Crystal & Symmetry & System & measured & Method & Remark & Result \\
\hline
W4Fe3 & P6/mmm & - & - & r2SCAN & - & electronic density of states at the Fermi level N(EF) 0.93 per eV per atom \\
CeMgI6 & P-31m & - & - & r²SCAN+rVV10 & - & atomic volume 41.2 Å³ per atom \\
Ga2TeSe2 & I41md & F on Se's site & - & r²SCAN+rVV10 with HSE06 band edges & - & 0–0 transition energy for hole capture starting from charge state 0 1.54 eV; Franck–Condon shift for hole capture at charge 0 0.43 eV; mean energy of the phonons coupled to hole capture by a centre of charge 0 16 meV; S (Huang–Rhys, lower bound) for h⁺ capture at q = 0 27.3; classical energy barrier for hole capture by multiphonon emission at charge 0 0.71 eV; luminescence band maximum for radiative capture of a hole by the defect with charge 0 1.11 eV \\
Sr2FeCuO4 & Amm2 & 1 + 1 superlattice & - & HSE06 & doubtful: it includes the strain energy of another functional's geometry & ΔHf -1.95 eV per atom \\
CuCrTi2S6 & Cm & - & - & r2SCAN & - & largest local moment 2.66 μB; magnetization 0.00 T; energy of the lowest non-ferromagnetic order relative to the ferromagnetic state -4 meV per magnetic atom \\
LaYRh4 & F-43m & - & - & r2SCAN & - & n(La 5d) per atom summed over filled states 2.3; centroid of the occupied La 5d PDOS (EF = 0) -2.63 eV; n(La 4f) per atom summed over filled states 0.2; centroid of the occupied La 4f PDOS (EF = 0) -1.90 eV; n(Y 4d) per atom summed over filled states 2.0; centroid of the occupied Y 4d PDOS (EF = 0) -2.57 eV \\
CaSi2 & I41/amd & - & density = 2.58 g/cm³ (α-ThSi2 type, high-pressure high-temperature synthesised form, X-ray diffraction) & r2SCAN & - & shear modulus 43.2 GPa; Young's modulus 106 GPa; Poisson's ratio (μ) 0.23; volumetric mass density 2.61 g cm⁻³; bulk modulus 63.3 GPa; universal anisotropy index A^U 0.42 \\
rutile GeO2 & P42/mnm & - & cohesive energy = 4.9919 eV per atom (tetragonal, 0 K) & r2SCAN & - & cohesive energy per atom 5.00 eV per atom \\